Calculated properties

With PET-MAD-S 1.6 (machine-learned potential), we obtain for Ga1 In1 Te2 in No. 23 a conventional cell volume of 495.4 Å³ and a number of formula units Z of 4. Calculations on CaV4O8 in R-3m with DFT (PBEsol) yield a volume of the unit cell (hexagonal axes, 39 atoms) of 467.0 Å³ and a volume per atom of 11.97 Å³. With r²SCAN+D3(BJ)-ATM, we obtain for O1 Zn1 in No. 62 a conventional cell volume of 191.1 Å³ and a number of atoms in the cell of 16. Calculations on chalcopyrite ZnSnN2 in No. 122 with r2SCAN meta-GGA yield a volume of the conventional unit cell of 216.3 Å³ and a number of atoms in the cell of 16. With r2SCAN meta-GGA, we obtain for C2 Mo1 U1 in No. 62 a unit-cell volume (16 atoms) of 202.9 Å³. With DFT (PBEsol), we obtain for ordered Ba0.25Sr0.25Ca0.5Zr0.5Ti0.5O3 in No. 160 a unit cell volume (hexagonal axes) of 781.9 Å³, a number of atoms in the cell of 60 and a volume per atom of 13.03 Å³. Calculations on Ag4 Nb1 in No. 166 with DFT (PBEsol) yield a conventional cell volume (hexagonal axes, 15 atoms) of 252.2 Å³. Calculations on chalcopyrite CdSnAs2 in No. 122 with MACE-MPA-0 (machine-learned potential) yield a unit cell volume (16 atoms) of 470.0 Å³. Calculations on N1 Ta1 in No. 186 with DFT (PBEsol) yield a conventional cell volume of 51.21 Å³ and a number of formula units Z of 2. Calculations on Ac1 S1 Te2 in No. 63 with r²SCAN+rVV10 yield a unit cell volume of 484.5 Å³ and a number of atoms in the cell of 16. Calculations on Ag5 Cl2 P1 S4 in No. 38 with DFT (PBE) yield a unit cell volume (24 atoms) of 531.5 Å³ and a volume per atom of 22.15 Å³. Calculations on Au1 Ir1 Se2 in No. 166 with r2SCAN meta-GGA yield a cell volume (hexagonal axes, 12 atoms) of 267.6 Å³ and a volume per atom of 22.30 Å³. With r²SCAN+rVV10, we obtain for F4 Hg3 Se1 in No. 9 a unit cell volume (32 atoms) of 592.3 Å³. With PET-OMat-S (machine-learned potential), we obtain for Ag4 Co1 Cu5 in No. 156 a unit-cell volume (10 atoms) of 143.0 Å³. With r2SCAN meta-GGA, we obtain for Mo3C2H in No. 71 a volume of the unit cell (Z = 2) of 118.2 Å³. Calculations on Ag1 Au1 Sn1 in No. 160 with DFT (PBEsol) yield a unit cell volume (hexagonal axes) of 177.7 Å³ and a number of formula units Z of 3. With r2SCAN meta-GGA, we obtain for O9 V5 in No. 15 a unit cell volume of 586.9 Å³, a number of formula units Z of 4 and a volume per atom of 10.48 Å³. With PET-OMAD-S (machine-learned potential), we obtain for CuAu-I Ga0.5Al0.5As a conventional cell volume of 91.34 Å³, a number of atoms in the cell of 4 and a volume per atom of 22.84 Å³. Calculations on ordered Hg0.5Zn0.5S0.75Se0.25 in No. 6 with DFT (PBE) yield a cell volume V (8 atoms) of 194.1 Å³ and a volume per atom of 24.27 Å³. Calculations on Al2 Ba1 Mg1 Sn1 in No. 44 with r2SCAN meta-GGA yield a volume of the unit cell (10 atoms) of 265.4 Å³. With r2SCAN meta-GGA, we obtain for ordered Sr1.5Ca0.5Pt in No. 12 a unit-cell volume (24 atoms) of 830.9 Å³. With r2SCAN meta-GGA, we obtain for As2 Ga1 In4 Sb3 in No. 119 a cell volume of 623.0 Å³ and a number of formula units Z of 2. Calculations on YTaO4 in C2/c with DFT (PBEsol) yield a volume of the conventional unit cell of 1044 Å³ and a number of formula units Z of 8. Calculations on C1 In1 W2 in No. 194 with MS-PBEl yield a volume of the unit cell (Z = 2) of 116.6 Å³. Calculations on Ga2AlB2As5 in Cm with DFT-LDA yield a unit cell volume (20 atoms) of 365.6 Å³ and a volume per atom of 18.28 Å³. With r²SCAN+D3(BJ), we obtain for Cu2VTeS3 in Cm a volume of the conventional unit cell of 304.6 Å³ and a number of formula units Z of 2. With DFT-LDA, we obtain for Ag1 Ba1 Ge2 Si1 in No. 107 a cell volume V of 209.7 Å³ and a number of formula units Z of 2. Calculations on Ba2 Be1 Ca1 O4 in No. 14 with r²SCAN+rVV10 yield a unit cell volume of 499.8 Å³ and a number of formula units Z of 4. With r2SCAN meta-GGA, we obtain for ScPd2 in I4/mmm a volume of the unit cell of 100.1 Å³ and a number of formula units Z of 2. With r²SCAN+rVV10, we obtain for α-Al2O3 in R-3c a volume of the conventional unit cell (hexagonal axes) of 253.8 Å³ and a number of formula units Z of 6. With HSE06 hybrid DFT, we obtain for CaFe4Sb12 skutterudite a unit cell volume of 796.6 Å³, a number of atoms in the cell of 34 and a volume per atom of 23.43 Å³. With HSE06 hybrid DFT, we obtain for ordered K0.25Na1.75O in No. 156 a cell volume (12 atoms) of 245.7 Å³ and a volume per atom of 20.48 Å³.